First-principles data

r2SCAN+SOC gives ZnRb₂PH in P2₁/m, monoclinic a VB spin splitting of 0.00 meV, a k-linear spin-splitting coefficient of the valence band of 0.00 eV Å, a SOC-induced conduction-band spin splitting of 0.00 meV and a coefficient α of the linear-in-k spin splitting in the conduction band of 0.00 eV Å. HSE06 predicts that Zr_Ti at the C49-TiSi₂(021)/Si(110) interface (1.19×10¹⁴ per cm²) (remark: an idealized interface; the same calculation in r2SCAN failed its lab check) has an electron Schottky barrier height of 0.52 eV and a barrier height for hole injection from the contact of 0.63 eV. r2SCAN+rVV10 predicts that Bi₄Ba₁₀O₃ in I4/mmm, tetragonal has an average net Bader charge per Ba atom of 1.21 e, an average net Bader charge per Bi atom of -1.89 e and an average net Bader charge per O atom of -1.49 e. r2SCAN predicts that HfAgScSe₄ in Imma, orthorhombic has a calculated minimum direct energy gap of 0.652 eV. r2SCAN predicts that Ag2AuSb in P4/mmm has a silver 4d occupation number per atom of 9.9, an Ag 4d-band center vs. EF (occupied states) of -4.90 eV, a gold 5d occupation number per atom of 9.7, an Au 5d-band center vs. EF (occupied states) of -4.63 eV, an antimony 5s occupation number per atom of 1.8 and a Sb 5s-band center vs. EF (occupied states) of -9.48 eV. HSE06 predicts that BeHgS2 in Pmn21 has a calculated minimum direct energy gap of 2.080 eV and a harmonic mean of the directional hole effective masses of 0.905 m_0. r2SCAN+rVV10 predicts that ScNa₂RbBr₆ in R3, rhombohedral has an avg. Bader vol. (Rb) of 28.8 Å^3, an avg. Bader vol. (Na) of 9.7 Å^3, an avg. Bader vol. (Sc) of 10.5 Å^3 and an avg. Bader vol. (Br) of 41.9 Å^3. MACE-MPA-0+D3(BJ) (machine-learned potential) predicts that Bi₂AuK₄Rb in R3̄m, rhombohedral has a lowest zone-centre optic mode frequency (negative when imaginary) of 29.64 1/cm. r2SCAN+rVV10 with HSE06 band edges gives orthorhombic SrNbO₃ (010)/tetragonal ZrO₂ (001), lattice match 2 (remark: this method failed a lab check: a barrier's change between two metals on one substrate) an n-type barrier height of 0.860 eV and a p-type barrier height of 4.83 eV. r2SCAN+rVV10 gives Sn₃AuTe₄ in R3m, rhombohedral an electronic DOS at the Fermi energy of 0.37 per eV per atom. HSE06 predicts that a ZrZn₂F₈(0 0 1) slab in C2/m, monoclinic (4.3 Å film) has a surface electron affinity χ of 2.75 eV. r2SCAN predicts that LiTlInF6 in P312 has an atomic volume of 14.2 Å³ per atom. r2SCAN+rVV10 predicts that (NO₂)SbF₆ (nitronium hexafluoroantimonate) in Cmmm, orthorhombic has an antimony 5s occupation number per atom of 0.6, an occupied Sb 5s band center relative to the valence band maximum of -6.49 eV, an antimony 5p occupation number per atom of 0.8, an occupied Sb 5p band center relative to the valence band maximum of -3.40 eV, a nitrogen 2p occupation number per atom of 2.2 and an occupied N 2p band center relative to the valence band maximum of -9.32 eV. r2SCAN gives a La₅B₂N₆(0 0 1) slab in C2/m, monoclinic (outermost layer La, subsurface N) an E_vac − EF of 2.84 eV. r2SCAN+rVV10 with HSE06 band edges predicts that Fm-3m CaO(100) on C2/c BiO2(11-1) has a valence band discontinuity ΔEv (positive if higher in CaO) of 1.12 eV and a conduction band discontinuity ΔEc (positive if higher in CaO) of 4.12 eV. r2SCAN+rVV10 gives GaSbO₃ in R3̄, rhombohedral a G-modulus of 29.1 GPa, an elastic modulus of 71.9 GPa, a Poisson's ratio (μ) of 0.24, a crystallographic density Dx of 5.43 g/cm^3, a bulk modulus of 24.3 GPa and an AU of 7.4.